| Formula | Space group | Method | Remark | Result |
|---|---|---|---|---|
| Zn3O2 | R-3m | DFT (r2SCAN) | - | cell volume (hexagonal axes, Z = 3) 163.8 Å³ |
| Be4Si3BC3N | P6_3mc | DFT (r2SCAN) | - | unit cell volume 208.6 Å³; number of formula units Z 2; volume per atom 8.690 Å³ |
| Y3InN2 | P6_3/mmc | DFT (r2SCAN) | - | unit-cell volume (Z = 2) 227.4 Å³; volume per atom 18.95 Å³ |
| SnS2 | P21/c | r2SCAN+rVV10 | - | unit cell volume 1425 Å³; number of atoms in the cell 48; volume per atom 29.69 Å³ |
| CoNi2Cu | Cmmm | EAM (force field) | - | cell volume V (8 atoms) 89.39 Å³; volume per atom 11.17 Å³ |
| V2ZnAl2C | P6_3/mmc | r2SCAN+rVV10 | - | conventional cell volume (Z = 2) 156.4 Å³ |
| C11H24Cl6Ga2Te2 | P-1 | HSE06+D3 | - | volume of the unit cell (Z = 2) 1201 Å³; volume per atom 13.34 Å³ |
| LiMgF3 | P-1 | DFT (r2SCAN) | - | unit-cell volume 297.6 Å³; number of formula units Z 6; volume per atom 9.920 Å³ |
| TiFePd2 | I4/mmm | WC | doubtful | cell volume V (Z = 2) 111.7 Å³ |
| CeNiO3 | R-3c | DFT-PBEsol | - | conventional cell volume (hexagonal axes) 322.4 Å³; number of formula units Z 6 |
| Fe13Zn3 | Amm2 | DFT (r2SCAN) | - | unit-cell volume 386.2 Å³; number of atoms in the cell 32; volume per atom 12.07 Å³ |
| Ca2Pt3 | Cmce | DFT (r2SCAN) | - | unit-cell volume (20 atoms) 421.2 Å³ |
| cotunnite-type CaH2 | Pnma | HSE06+D3 | - | cell volume V 134.4 Å³; number of formula units Z 4; volume per atom 11.20 Å³ |
| Ga4SeS3 | Pm | DFT (r2SCAN) | - | cell volume 189.1 Å³; number of formula units Z 1; volume per atom 23.64 Å³ |
| C19H11NO2 | Pc | r2SCAN+rVV10 | - | unit-cell volume 640.2 Å³; number of formula units Z 2 |
| PrScO3 | Pnma | BLYP | - | unit-cell volume (Z = 4) 275.8 Å³ |